Calculated properties

According to r2SCAN+rVV10, Rb4Ce3VS8 [R-3m] has an energy above hull (E<sub>hull</sub>) of 60 meV atom⁻¹, a cohesive energy of the solid of 4.75 eV/atom, a density of states at the Fermi level of 0.94 per eV per atom, an unenhanced Sommerfeld coefficient γ of 35.5 mJ/(mol K²) and a theoretical density of 4.05 g/cm3. According to r2SCAN, Li2MgPd4Al [R-3m] has an energy above hull (E<sub>hull</sub>) of 0.0 meV atom⁻¹, a cohesive energy of the solid of 3.82 eV/atom, a density of states at the Fermi level of 0.30 per eV per atom, an unenhanced Sommerfeld coefficient γ of 5.68 mJ/(mol K²) and a theoretical density of 7.36 g/cm3. At the r2SCAN level, Ga<sub>8</sub>Ag<sub>2</sub>Mg [C2/m] shows an energy above hull (E<sub>hull</sub>) of 122 meV atom⁻¹, a cohesive energy of the solid of 2.67 eV/atom, a density of states at the Fermi level of 0.31 per eV per atom, an unenhanced Sommerfeld coefficient γ of 8.1 mJ/(mol K²) and a theoretical density of 6.16 g/cm3. According to r2SCAN, Ga<sub>2</sub>In<sub>5</sub>Au<sub>12</sub> [C2/m] has an energy above hull (E<sub>hull</sub>) of 34 meV atom⁻¹, a cohesive energy of the solid of 3.26 eV/atom, a density of states at the Fermi level of 0.25 per eV per atom, an unenhanced Sommerfeld coefficient γ of 11.2 mJ/(mol K²), a theoretical density of 13.75 g/cm3 and a SOC-corrected formation energy of -0.165 eV/atom. According to r2SCAN, Sc4MoSi3 [I4/mcm] has an energy above hull (E<sub>hull</sub>) of 15 meV atom⁻¹, a cohesive energy of the solid of 5.22 eV/atom, a density of states at the Fermi level of 0.70 per eV per atom, an unenhanced Sommerfeld coefficient γ of 13.20 mJ/(mol K²) and a theoretical density of 4.20 g/cm3. According to r2SCAN, WPdPt [Imm2] has an energy above hull (E<sub>hull</sub>) of 0.0 meV atom⁻¹, a cohesive energy of the solid of 6.14 eV/atom, a density of states at the Fermi level of 0.53 per eV per atom, an unenhanced Sommerfeld coefficient γ of 3.78 mJ/(mol K²), a theoretical density of 17.92 g/cm3 and a SOC-corrected formation energy of -0.204 eV/atom. At the r2SCAN level, In<sub>9</sub>Au<sub>4</sub>Sr<sub>11</sub> [Cmmm] shows an energy above hull (E<sub>hull</sub>) of 33 meV atom⁻¹, a cohesive energy of the solid of 2.92 eV/atom, a density of states at the Fermi level of 0.40 per eV per atom, an unenhanced Sommerfeld coefficient γ of 22.6 mJ/(mol K²), a theoretical density of 6.30 g/cm3 and a SOC-corrected formation energy of -0.636 eV/atom. According to r2SCAN, Ir<sub>2</sub>WV [Cmmm] has an energy above hull (E<sub>hull</sub>) of 38 meV atom⁻¹, a cohesive energy of the solid of 7.14 eV/atom, a density of states at the Fermi level of 0.73 per eV per atom, an unenhanced Sommerfeld coefficient γ of 6.84 mJ/(mol K²), a theoretical density of 17.94 g/cm3 and a SOC-corrected formation energy of -0.412 eV/atom. At the r2SCAN level, Pt<sub>6</sub>Mg<sub>2</sub>B [Fm-3m] shows an energy above hull (E<sub>hull</sub>) of 0.0 meV atom⁻¹, a cohesive energy of the solid of 5.56 eV/atom, a density of states at the Fermi level of 0.47 per eV per atom, an unenhanced Sommerfeld coefficient γ of 10.08 mJ/(mol K²), a theoretical density of 15.49 g/cm3 and a SOC-corrected formation energy of -0.662 eV/atom. At the r2SCAN level, GaMn<sub>4</sub>Mo [F-43m] shows an energy above hull (E<sub>hull</sub>) of 254 meV atom⁻¹, a cohesive energy of the solid of 3.43 eV/atom, a density of states at the Fermi level of 0.93 per eV per atom, an unenhanced Sommerfeld coefficient γ of 13.14 mJ/(mol K²) and a theoretical density of 8.28 g/cm3. According to r2SCAN, LaZrN2 [R-3m] has an energy above hull (E<sub>hull</sub>) of 0.0 meV atom⁻¹, a cohesive energy of the solid of 6.56 eV/atom, a density of states at the Fermi level of 0.27 per eV per atom, an unenhanced Sommerfeld coefficient γ of 2.60 mJ/(mol K²) and a theoretical density of 7.33 g/cm3. According to r2SCAN, Ga<sub>2</sub>PdIrLa [P4/nmm] has an energy above hull (E<sub>hull</sub>) of 6 meV atom⁻¹, a cohesive energy of the solid of 5.01 eV/atom, a density of states at the Fermi level of 0.76 per eV per atom, an unenhanced Sommerfeld coefficient γ of 8.90 mJ/(mol K²), a theoretical density of 9.94 g/cm3 and a SOC-corrected formation energy of -0.836 eV/atom. At the r2SCAN level, MgAc<sub>2</sub>Yb [Fm-3m] shows an energy above hull (E<sub>hull</sub>) of 0.0 meV atom⁻¹, a cohesive energy of the solid of 2.76 eV/atom, a density of states at the Fermi level of 0.73 per eV per atom, an unenhanced Sommerfeld coefficient γ of 6.88 mJ/(mol K²), a theoretical density of 7.26 g/cm3 and a SOC-corrected formation energy of -0.060 eV/atom. At the r2SCAN level, Ga<sub>2</sub>Cr<sub>2</sub>V [C2/m] shows an energy above hull (E<sub>hull</sub>) of 9 meV atom⁻¹, a cohesive energy of the solid of 3.64 eV/atom, a density of states at the Fermi level of 0.17 per eV per atom, an unenhanced Sommerfeld coefficient γ of 2.05 mJ/(mol K²) and a theoretical density of 6.73 g/cm3. According to r2SCAN, YMnNiSi2 [I-4m2] has an energy above hull (E<sub>hull</sub>) of 13 meV atom⁻¹, a cohesive energy of the solid of 5.01 eV/atom, a density of states at the Fermi level of 0.42 per eV per atom, an unenhanced Sommerfeld coefficient γ of 4.90 mJ/(mol K²) and a theoretical density of 5.43 g/cm3. At the r2SCAN level, Zn<sub>8</sub>Au<sub>3</sub>La<sub>3</sub> [Immm] shows an energy above hull (E<sub>hull</sub>) of 50 meV atom⁻¹, a cohesive energy of the solid of 2.91 eV/atom, a density of states at the Fermi level of 0.51 per eV per atom, an unenhanced Sommerfeld coefficient γ of 16.8 mJ/(mol K²), a theoretical density of 9.22 g/cm3 and a SOC-corrected formation energy of -0.497 eV/atom. According to r2SCAN, ZnNi<sub>14</sub>Ta [P4/mmm] has an energy above hull (E<sub>hull</sub>) of 54 meV atom⁻¹, a cohesive energy of the solid of 4.74 eV/atom, a density of states at the Fermi level of 0.98 per eV per atom, an unenhanced Sommerfeld coefficient γ of 37.1 mJ/(mol K²), a theoretical density of 10.04 g/cm3 and a SOC-corrected formation energy of -0.082 eV/atom. According to r2SCAN, Ni<sub>4</sub>Ti<sub>3</sub> [R-3] has an energy above hull (E<sub>hull</sub>) of 16 meV atom⁻¹, a cohesive energy of the solid of 5.07 eV/atom, a density of states at the Fermi level of 0.67 per eV per atom, an unenhanced Sommerfeld coefficient γ of 11.06 mJ/(mol K²) and a theoretical density of 6.99 g/cm3. According to r2SCAN, ZrRh2In2 [P-3m1] has an energy above hull (E<sub>hull</sub>) of 74 meV atom⁻¹, a cohesive energy of the solid of 4.91 eV/atom, a density of states at the Fermi level of 0.65 per eV per atom, an unenhanced Sommerfeld coefficient γ of 7.70 mJ/(mol K²) and a theoretical density of 8.98 g/cm3. At the r2SCAN+rVV10 level, La<sub>6</sub>CaTe<sub>8</sub> [Fm-3m] shows an energy above hull (E<sub>hull</sub>) of 11 meV atom⁻¹, a cohesive energy of the solid of 5.03 eV/atom, a density of states at the Fermi level of 0.34 per eV per atom, an unenhanced Sommerfeld coefficient γ of 12.0 mJ/(mol K²), a theoretical density of 5.89 g/cm3 and a SOC-corrected formation energy of -1.850 eV/atom. According to r2SCAN, V3Zn3N [Fd-3m] has an energy above hull (E<sub>hull</sub>) of 48 meV atom⁻¹, a cohesive energy of the solid of 3.82 eV/atom, a density of states at the Fermi level of 0.65 per eV per atom, an unenhanced Sommerfeld coefficient γ of 10.78 mJ/(mol K²) and a theoretical density of 7.23 g/cm3. At the r2SCAN level, CuCaSrGeSi<sub>2</sub> [Fmmm] shows an energy above hull (E<sub>hull</sub>) of 17 meV atom⁻¹, a cohesive energy of the solid of 4.06 eV/atom, a density of states at the Fermi level of 0.14 per eV per atom, an unenhanced Sommerfeld coefficient γ of 1.98 mJ/(mol K²) and a theoretical density of 4.06 g/cm3. According to r2SCAN, Bi6TaO12 [R-3] has an energy above hull (E<sub>hull</sub>) of 48 meV atom⁻¹, a cohesive energy of the solid of 4.51 eV/atom, a density of states at the Fermi level of 0.49 per eV per atom, an unenhanced Sommerfeld coefficient γ of 22.0 mJ/(mol K²), a theoretical density of 9.27 g/cm3 and a SOC-corrected formation energy of -1.429 eV/atom. At the r2SCAN level, SnAgBa [Imm2] shows an energy above hull (E<sub>hull</sub>) of 0.0 meV atom⁻¹, a cohesive energy of the solid of 3.31 eV/atom, a density of states at the Fermi level of 0.21 per eV per atom, an unenhanced Sommerfeld coefficient γ of 1.50 mJ/(mol K²), a theoretical density of 6.68 g/cm3 and a SOC-corrected formation energy of -0.584 eV/atom.